Formula & Symmetry & Method & Bulk modulus [GPa] \\
\hline
Ce2NCl3 & Ibam & r2SCAN+U & 48 \\